Calculated properties

crystal; symmetry; system; method; remark; result
Rb2GeS3; C2/m, no. 12; -; r2SCAN+rVV10 shifted to the HSE06 gap; -; "static refractive index n(0) 1.94; electronic part of the relative permittivity (ε_el) 3.78; n at 589 nm 2.01; long-wavelength birefringence 0.107; birefringence at 589 nm 0.124; Abbe value 21"
PaNiHgSe3; P-1, no. 2; -; r2SCAN+rVV10; -; "energy above the ground-state hull 103 meV atom⁻¹; cohesive energy E_c 4.27 eV/atom; crystal density 7.17 g/cm³; SOC-corrected formation energy -0.834 eV/atom"
TaMo2TiSi4; Pmm2, no. 25; -; r2SCAN; -; ΔE_f -0.3 eV/atom
RbGeClF2; P21/m, no. 11; -; r2SCAN+rVV10; -; "⟨q_Bader⟩(Rb) 0.90 e; ⟨q_Bader⟩(Ge) 1.35 e; ⟨q_Bader⟩(Cl) -0.70 e; ⟨q_Bader⟩(F) -0.78 e"
K2MgZr2Se6; C2/m; -; r2SCAN+rVV10; -; "rms vibrational amplitude of K in the a direction at 298 K 0.147 Å; rms vibrational amplitude of K in the b direction at 298 K 0.151 Å; rms displacement of K along c at 298 K 0.121 Å; rms vibrational amplitude of Mg in the a direction at 298 K 0.118 Å; rms vibrational amplitude of Mg in the b direction at 298 K 0.112 Å; rms displacement of Mg along c at 298 K 0.140 Å"
CuSn(BO3)2; P-1; -; r2SCAN; -; B_0 148 GPa
ordered Cd0.5Zn0.5Te; Cm, no. 8; F_Te, 2a site at x = 0.05, y = 0, z = 0.7, growth conditions giving the lowest defect formation energy; r2SCAN+rVV10 with HSE06 band edges; -; formation energy with the Fermi level at midgap 1.57 eV
MgO; -; Ga_Mg; DD-RSH-CAM; further charges may be stable; "(-/+) charge transition level above the VBM 7.25 eV; (-/+) charge transition level below the CBM 1.32 eV"
Ga5AgS8; P-42m, no. 111; -; r2SCAN; -; "Raman shift Δν̃ of the most intense peak 281 cm^-1; integrated intensity of the strongest Raman line as a percentage of the total 23; Raman scattering efficiency of the most intense mode 780 ×10⁻⁹ per cm per sr; spectrally integrated Raman efficiency (all bands) 3300 ×10⁻⁹ per cm per sr; ⟨ε_∞⟩ 5.63"
VFe2Sr3O9; P-3m1, no. 164; -; r2SCAN+U; -; "Sr 4d PDOS at E_F (states/eV/Sr atom) 0.001; Fe 3d PDOS at E_F (states/eV/Fe atom) 0.14; V 3d PDOS at E_F (states/eV/V atom) 0.037; O 2p PDOS at E_F (states/eV/O atom) 0.092"
Pt2FeTa; I4/mmm, no. 139; neutral v_Fe, at the Fe-rich extreme; r2SCAN; -; E_f 1.0 eV
AuHf2; I4/mmm, no. 139; -; revTPSS; -; ΔE_f -0.4 eV/atom
Al3Ru2Co; P4/mmm, no. 123; -; r2SCAN + spin-orbit coupling; -; "m_orb(Ru) for M ∥ a 0.003 Bohr magnetons; local orbital moment on Ru for spin quantisation along the c axis 0.000 Bohr magnetons"
BaIn2Ga2; I4/mmm; -; r2SCAN; -; "unscreened plasma frequency 5.01 eV; rms electron group velocity at E_F 9.19 ×10⁵ m/s; figure of merit ρ_0λ 19.0 ×10⁻¹⁶ Ω m²; smallest principal plasma frequency 3.69 eV; plasma frequency along the direction where it is highest 5.55 eV; ρλ product along the best axis 15.8 ×10⁻¹⁶ Ω m²"
FeIrPdGa; F-43m; -; HSE06; -; "near-Fermi-level density of states (DOS, window half-width ≈ 0.2 eV) 0.485 states/eV per atom; spin polarization near the Fermi level -38.35 %; largest single-site spin moment (m_max) 3.637 Bohr magnetons"
γ-Si3N4; Fd-3m; Al on Si's site, site 8a at 0.12 0.12 0.12, in the growth that favours it most; r2SCAN with HSE06 band edges; -; "formation energy in the +1 charge state with the Fermi level at the valence band maximum 2.93 eV; formation energy in the 0 charge state with the Fermi level at the valence band maximum 2.95 eV; formation energy in the -1 charge state with the Fermi level at the valence band maximum 3.35 eV"